Calculated properties

## TiSiOF6 in P-1
r²SCAN+rVV10 results
volume of the conventional unit cell: 471.2 Å³
number of atoms in the cell: 36

## Zr5Rh2Al4 in Pbam, orthorhombic
r²SCAN results
unit cell volume (Z = 2): 413.4 Å³

## PtCuAl2 in Fm-3m, cubic
BLYP results
conventional cell volume (16 atoms): 236.4 Å³

## PtNi3Al4 in Pm
AM05 results
cell volume: 100.8 Å³
number of formula units Z: 1